First-principles data

HSE gives MnPt3Ni12 (P4/mmm) a calculated bandgap energy of 0.00 eV. r²SCAN+U gives barium hexafluoronickelate(IV) (BaNiF6) (R-3m) a modulus of elasticity in shear of 25.2 GPa, an elastic modulus (E) of 66.2 GPa, a Poisson's ratio σ of 0.31, a mass density of 4.78 g/cm^3, an incompressibility K of 58.5 GPa and an A_U of 0.84.